DFT results

A H self-interstitial in cubic KSrCoH6 [#216] was studied in r2SCAN with HSE06 band edges, where its transition level above valence band (+1/0) equals 3.12 eV and its transition level below conduction band (+1/0) equals 1.26 eV.
S vacancy in AgAlS2 [P3m1] was studied in DD-RSH-CAM (remark: further charges may be stable; The perfect crystal gains by a distortion that a defect or a carrier set off in another calculation, so it is probably unstable at 0 K, and these numbers are for the undistorted form), where its transition level above valence band (+2/0) equals 1.99 eV and its transition level below conduction band (+2/0) equals 1.11 eV.
A H interstitial in a-Ti33.33O66.67 (at.%) (mean over sites) was studied in HSE06 (remark: this method failed its lab check; a learned potential made the glass; the carrier often lies away from the defect), where its transition level above valence band (+1/0) equals 3.57 eV and its transition level below conduction band (+1/0) equals 0.67 eV.
Within HSE06, Al on Hf's site in CuScHfSe4 [Imma] is found to have a transition level above valence band (0/-1) of 0.00 eV and a transition level below conduction band (0/-1) of 0.59 eV.
Li on the Zn site in brannerite-type zinc metavanadate [#12] was studied in r2SCAN with HSE06 band edges, where its transition level above valence band (+3/+2) equals 0.07 eV and its transition level below conduction band (+3/+2) equals 3.75 eV.
Within r2SCAN+rVV10 with HSE06 band edges, a Se-on-Ge antisite in cristobalite-like germanium diselenide [#122] is found to have a transition level above valence band (+2/0) of 0.45 eV, a transition level below conduction band (+2/0) of 1.92 eV, a transition level above valence band (0/-1) of 1.47 eV, a transition level below conduction band (0/-1) of 0.90 eV, a transition level above valence band (-1/-2) of 1.84 eV and a transition level below conduction band (-1/-2) of 0.53 eV.
Within r2SCAN with HSE06 band edges, interstitial O in Sr2GeO4 [Fddd] is found to have a transition level above valence band (-1/-2) of 3.87 eV and a transition level below conduction band (-1/-2) of 1.36 eV.
F on the O site in monoclinic P2Te2O9 [#9] (site 4a at 0.07 0.09 0.17) was studied in DD-RSH-CAM, where its transition level above valence band (+1/0) equals 4.67 eV and its transition level below conduction band (+1/0) equals 1.84 eV.
Within HSE06, Ge on In's site in CdIn2GeAs4 [I-42m] is found to have a transition level above valence band (+1/0) of 0.47 eV and a transition level below conduction band (+1/0) of 0.00 eV.
Within r2SCAN+rVV10 with HSE06 band edges, C on the As site in orthorhombic BaCaMgAsP [#36] is found to have a transition level above valence band (+1/0) of 0.09 eV, a transition level below conduction band (+1/0) of 1.22 eV, a transition level above valence band (0/-1) of 0.82 eV and a transition level below conduction band (0/-1) of 0.50 eV.
A Te monovacancy in tetragonal Bi2O2Te (bismuth oxytelluride) [#139] was studied in r2SCAN with HSE06 band edges (remark: further charges may be stable), where its transition level above valence band (+2/+1) equals 0.29 eV, its transition level below conduction band (+2/+1) equals 0.00 eV, its transition level above valence band (+1/0) equals 0.30 eV and its transition level below conduction band (+1/0) equals 0.00 eV.
A Bi self-interstitial in rhombohedral bismuth(III) telluride [#166] was studied in r2SCAN+rVV10 with HSE06 band edges (remark: further charges may be stable), where its transition level above valence band (+3/+1) equals 0.74 eV and its transition level below conduction band (+3/+1) equals 0.12 eV.